baddeleyite (ZrO₂), complex formed by a Hf-on-Zr substitution and a C-on-O substitution (Hf_{Zr}–C_{O}) by r2SCAN -> lowest energy found at a separation of 4.63 Å relative to the nearest-neighbor pair (charge state -2) -0.05 eV, lowest energy found at a separation of 4.94 Å relative to the nearest-neighbor pair (charge state -2) -0.04 eV